Computed values

| Formula | Symmetry | Functional | B p-projected N(EF) [per eV per atom of any kind] |
|---|---|---|---|
| B2OsY | Pnma, orthorhombic | r²SCAN | 0.093 |